Simulation summary

We ran LC-ωPBE on C2H6O2 (space group P2_12_12_1) and found that its calculated smallest direct gap is 13.35 eV.